Simulation summary

- hexagonal SSeSnZn [P6₃mc]: DFT-PBEsol unit cell volume 215.4 Å³, number of formula units Z 2
- tetragonal AuI₄Li₂Na [I4̄2m]: DFT (r2SCAN) conventional cell volume (Z = 2) 571.2 Å³, volume per atom 35.70 Å³
- trigonal ordered In₀.₅Ga₀.₅As [P3m1]: PET-OMAD-S (machine-learned potential) unit cell volume (12 atoms) 306.0 Å³
- cubic Ni₂Th [Fd3̄m]: DFT (r2SCAN) volume of the conventional unit cell 385.1 Å³, number of formula units Z 8, volume per atom 16.04 Å³
- rhombohedral Fe₂LuO₄ [R3̄m]: DFT (r2SCAN) volume of the unit cell (hexagonal axes, Z = 3) 252.8 Å³
- tetragonal GaMg₄Sn₅ [P4/mmm]: PET-OMAD-S (machine-learned potential) unit cell volume (Z = 1) 228.9 Å³
- trigonal GaGeSbSe [P3m1]: SevenNet-0+D3(BJ) (machine-learned potential) volume of the conventional unit cell (Z = 1) 103.9 Å³
- LuMn2Ge2 [Fmmm]: hybrid DFT (HSE06) (remark: doubtful) unit-cell volume 371.7 Å³, number of formula units Z 4
- monoclinic Cd₂CrO₆V [P2₁/c]: r²SCAN+U unit cell volume 210.6 Å³, number of formula units Z 2
- LaNiAl [P-62m]: PET-OMat-S (machine-learned potential) conventional cell volume 182.4 Å³, number of formula units Z 3, volume per atom 20.27 Å³
- rhombohedral In₂Sn₂Te₃ [R3̄m]: vdW-DF-cx conventional cell volume (hexagonal axes) 654.8 Å³, number of formula units Z 3, volume per atom 31.18 Å³
- tetragonal CdCsKSe₂ [P4̄m2]: MACE-MPA-0 (machine-learned potential) unit cell volume (5 atoms) 188.9 Å³
- Ba5MgS6 [C2/m]: SevenNet-0 (machine-learned potential) cell volume V (Z = 2) 745.0 Å³
- orthorhombic BaCu₁₄O₈ [F222]: r²SCAN+U cell volume V (Z = 4) 1309 Å³
- monoclinic B₂O₅Sr₂ [P2₁/c]: DFT (r2SCAN) unit-cell volume (36 atoms) 491.8 Å³
- Ge2BiSbTe5 [Cm]: DFT-PBEsol unit cell volume (18 atoms) 548.2 Å³
- orthorhombic I₂Pb [Cmc2₁]: DFT (LDA) cell volume V 469.5 Å³, number of atoms in the cell 12
- half-Heusler CuMgSb: DFT-PBEsol conventional cell volume 234.0 Å³, number of formula units Z 4
- rhombohedral MgMnO₃ [R3̄]: DFT (r2SCAN) cell volume (hexagonal axes, Z = 6) 288.6 Å³
- K4Cu3Cl8 [I4/mmm]: r²SCAN+rVV10 cell volume 788.7 Å³, number of formula units Z 2
- BaCaSn [Pnma]: hybrid DFT (HSE06) unit cell volume 460.0 Å³, number of atoms in the cell 12, volume per atom 38.33 Å³
- tetragonal CuGe₂RuSr [I4̄m2]: MACE-MPA-0 (machine-learned potential) volume of the unit cell (Z = 2) 193.0 Å³
- Ni15ZnGe4 [P4/mmm]: DFT (r2SCAN) cell volume (Z = 1) 220.6 Å³, volume per atom 11.03 Å³
- tetragonal Cl₃CrTl [I4/mcm]: r²SCAN+U conventional cell volume (20 atoms) 498.6 Å³